## RbMnUTe₃ [P2₁/m, monoclinic]
r2SCAN+rVV10 results
avg. Bader charge (Rb): 0.80 e
avg. Bader charge (Mn): 0.84 e
avg. Bader charge (U): 1.70 e
avg. Bader charge (Te): -1.11 e

## chalcopyrite ZnSnN2 [I-42d]
B1WC results
calculated band-gap energy: 1.19 eV

## O1-nickel dioxide [P3̄m1, trigonal]
r2SCAN+U+rVV10 results
∂Eg/∂p: -75.4 meV/GPa
calculated slope of Eg versus the natural logarithm of volume: 3.27 eV
calculated logarithmic volume derivative of the minimum direct bandgap: 2.53 eV
hydrostatic bulk modulus: 43.4 GPa

## crystalline Ti₃MoC₄/ZrO₂ gate stack, with 4.5 O/nm² at the interface
r2SCAN results
remark: a learned potential made the glass; this method failed its lab check
Φm,eff: 3.885 eV

## quaternary Heusler MnCoNiGa
r2SCAN results
mean atoms-in-molecules (AIM) basin volume for Mn: 10.5 Å^3
mean atoms-in-molecules (AIM) basin volume for Co: 12.2 Å^3
mean atoms-in-molecules (AIM) basin volume for Ni: 12.5 Å^3
mean atoms-in-molecules (AIM) basin volume for Ga: 12.0 Å^3

## Cr₂GeN [R3̄m, rhombohedral]
r2SCAN results
incompressibility: 136 GPa

## MgCd₃S₂Se₂ [R3̄m, rhombohedral]
PET-OMAD-S (machine-learned potential) results
C44: 38.49 GPa
Poisson's ratio νH in the Hill approximation: 0.293
isotropic aggregate VP: 4.494 km s⁻¹
vt (polycrystal): 2.433 km s⁻¹
θD from elastic constants: 295.5 K

## Sc₄BSe₃ [R3̄m, rhombohedral], spin-orbit: if heavy
isotropic Eliashberg theory in r2SCAN results
superconducting transition temperature from isotropic Eliashberg theory: 0.0 K

## LaNiZnSn₂ [P4/nmm, tetragonal]
r2SCAN results
mean atoms-in-molecules (AIM) basin volume for La: 23.3 Å^3
mean atoms-in-molecules (AIM) basin volume for Ni: 16.7 Å^3
mean atoms-in-molecules (AIM) basin volume for Zn: 18.3 Å^3
mean atoms-in-molecules (AIM) basin volume for Sn: 24.8 Å^3

## Ni₃Te₄ [R3̄m, rhombohedral]
LDA results
DOS within ~0.2 eV of EF: 0.537 states/eV per atom

## Pt3Ge [C2/m]
r2SCAN results
G: 51.4 GPa
modulus of elasticity: 143 GPa
Poisson's ratio σ: 0.39
density ρ: 17.8 g/cm³
hydrostatic bulk modulus: 209 GPa
AU: 0.59

## Sr2(SO3)(SO4) [Cm]
r2SCAN results
incompressibility: 38 GPa

## In₃AlAs₃P [R3m, rhombohedral]
HSE06 results
ΔHf: -0.41 eV atom⁻¹

## Co₄Si [I4/m, tetragonal]
r2SCAN with spin–orbit coupling results
Co orbital moment for magnetization along the c axis: 0.059 μ_B
orbital moment per Co atom (M ∥ a): 0.057 μ_B

## SrIn₂P₂ [P6₃/mmc, hexagonal]
r2SCAN+rVV10 results
effective hole mass parallel to the ab plane: 0.61 m_e
hole effective mass along [001]: 0.082 m_e

## LaRhIrAl5 [Imm2]
r2SCAN results
DOS(EF): 0.42 per eV per atom

## EuHgPb [P6₃mc, hexagonal]
r2SCAN results
remark: metallic, and in good metals electrons carry most of the heat
ratio of bulk to shear moduli (K/G): 1.81
vl: 2.65 km s⁻¹
S-wave velocity VS: 1.49 km s⁻¹
mean acoustic wave velocity: 1.66 km s⁻¹
Debye characteristic temperature: 161 K
lower limit of lattice thermal conductivity: 0.33 W/m·K

## GaAlP2 [R3m], electrons
r2SCAN with spin–orbit coupling results
thermopower at 300 K for a doping level of 1e+18 cm⁻³: -510 μV/K
thermopower at 300 K for a doping level of 1e+19 cm⁻³: -313 μV/K
thermopower at 300 K for a doping level of 1e+20 cm⁻³: -130 μV/K
thermopower at 300 K for a doping level of 1e+21 cm⁻³: -43 μV/K

## Ba₂GeO₄ (barium orthogermanate) [P2₁/c, monoclinic], germanium-site antimony
r2SCAN with HSE06 band edges results
ZPL position for hole capture by a center of charge -1: 3.24 eV
relaxation energy for hole capture in charge state -1: 1.83 eV
PL band maximum ħω_max for radiative capture of a VBM hole in charge state -1: 1.41 eV
emission FWHM at 300 K for hole capture in charge state -1: 0.75 eV

## CaFeTaO₅ [C2/c, monoclinic]
r2SCAN+U shifted to the HSE06 gap results
threshold energy for direct absorption of 1 per micrometer: 4.40 eV
calculated offset of the absorption onset above the band gap: 0.11 eV
threshold energy for direct absorption of 10 per micrometer: 4.68 eV
absorption coefficient at 589 nm from direct transitions: 0.00 per μm
photovoltaic efficiency limit of a 0.5 μm film from direct optical transitions: 0.0 %

## HfSiO4 [I41/amd], Al on Si's site next to Ti on Hf's site
r2SCAN results
E_bind (positive means attraction) for Al_Si⁰ + Ti_Hf⁰ → (Al_Si–Ti_Hf)⁰: 0.16 eV
E_bind (positive means attraction) for Al_Si⁻ + Ti_Hf⁰ → (Al_Si–Ti_Hf)⁻: 0.17 eV
E_bind (positive means attraction) for Al_Si⁻ + Ti_Hf⁻ → (Al_Si–Ti_Hf)²⁻: -0.35 eV
E_bind (positive means attraction) for Al_Si⁻ + Ti_Hf²⁻ → (Al_Si–Ti_Hf)³⁻: -0.71 eV

## SrPtAl3 [Pnma]
r2SCAN results
real permittivity ε′ at 633 nm: -1.3
optical dielectric constant (imaginary part, 633 nm): 17

## TlPu₂F₈ [C2/m, monoclinic]
r2SCAN results
energy above the convex hull: 0.0 meV/atom
energy of cohesion: 5.11 eV atom⁻¹
density ρ: 8.12 g/cm³
formation energy E_f calculated with spin–orbit coupling (SOC): -3.677 eV atom⁻¹

## Rb2Ca2(SO4)3 [P213]
HSE06 results
calculated Eg^dir: 7.33 eV
calculated fundamental gap including spin–orbit effects: 7.33 eV